Formula	Space group	System	Method	Remark	Result
TaCoRhGa	F-43m	-	r2SCAN	-	Drude plasma energy ħΩ_p 1.44 eV; r.m.s. Fermi speed 2.75 ×10⁵ m/s; resistivity–mean free path product (ρλ) 65.9 ×10⁻¹⁶ Ω m²; transport spin polarization 100 %
Re2MoSe4Te2	P3m1	-	PBEsol+DMFT	-	largest persistent d-electron local moment in the paramagnet 0.061 Bohr magnetons; maximum instantaneous local moment of a d shell 1.775 Bohr magnetons; quasiparticle mass enhancement 1/Z 1.002
CsK2F3	P-3m1	-	PBEsol	doubtful	mh* (harmonic average over directions) 4.240 mₑ
BiOSe	I4/mmm	holes	HSE06 + SOC	-	maximum PF/τ at 300 K 52 ×10¹⁰ W/(m K² s); maximum PF/τ at 600 K 89 ×10¹⁰ W/(m K² s); maximum PF/τ at 900 K 110 ×10¹⁰ W/(m K² s)
CrMnAs	P4/nmm	-	PBEsol	-	unit-cell parameter a 3.590 Å; c-axis length 6.057 Å
CoRuP	F-43m	-	r2SCAN	-	intensity reflection coefficient at 450 nm 43 %; intensity reflection coefficient at 550 nm 56 %; intensity reflection coefficient at 633 nm 55 %; intensity reflection coefficient at 650 nm 57 %
BaSn2O3	Imma	-	PBEsol	-	calculated band gap Eg 0.54 eV
Rb2ThF6	P-62m	-	r2SCAN	-	static dielectric constant κ 7.8
AgIn3P2Te2	P-4m2	Ag-on-In antisite defect (AgIn), Wyckoff position 1d (0, 0, 0.5), growth conditions most favorable for the defect	r2SCAN+rVV10 with HSE06 band edges	further charges may be stable	formation energy E_f of the defect with charge 0 for a Fermi level at the top of the valence band 1.68 eV; formation energy E_f of the defect with charge -1 for a Fermi level at the top of the valence band 1.73 eV; formation energy E_f of the defect with charge -2 for a Fermi level at the top of the valence band 1.93 eV
TaNb2Mo2W6	Cm	-	HSE06	-	near-Fermi-level density of states (DOS, window half-width ≈ 0.4 eV) 0.361 states/eV per atom
LaMg2Al2	I4/mmm	-	r2SCAN	-	volume-normalised absorption cross-section of a small spherical particle in water over 400–700 nm 15 μm²/μm³; volume-normalised absorption cross-section of a small spherical particle in water over 700–1350 nm 4.8 μm²/μm³
SrSnS3	Pnma	F incorporated on the S sublattice (FS), 4c (0.2, 0.25, 0.79)	r2SCAN with HSE06 band edges	-	no. of unpaired electrons for defect charge +1 0.00; no. of unpaired electrons for defect charge 0 1; no. of unpaired electrons for defect charge -1 0.00
C20H24N2O14Rb2	P-1	-	r2SCAN+rVV10	-	electron effective mass along the a axis 2.1 mₑ
YGaO2Se	P4mm	-	GW (G₀W₀@r2SCAN)	-	calculated direct band gap 2.940 eV
cadmium borohydride	P42nm	-	r2SCAN	-	mh* (ab plane) 1.5 mₑ; m*h,∥c 2.0 mₑ
KCu6P2	P4/mmm	-	r2SCAN	-	⟨ε2^inter⟩ (800–2500 nm) 6.7